Computed values

With SG4, we obtain for Ti3Fe2Pd in P4/mmm, #123 a unit-cell volume (Z = 1) of 80.16 Å³.

With r2SCAN+rVV10, we obtain for MgZnBeS3 in Pmn21 a unit-cell volume of 410.4 Å³, a number of formula units Z of 4 and a volume per atom of 17.10 Å³.

Calculations on GaInO3 in Cm, #8 with PBE yield a unit-cell volume of 253.5 Å³ and a number of formula units Z of 4.

Calculations on Sc4BiS2 in Cmcm with r2SCAN yield a unit-cell volume of 583.8 Å³, a number of formula units Z of 4 and a volume per atom of 20.85 Å³.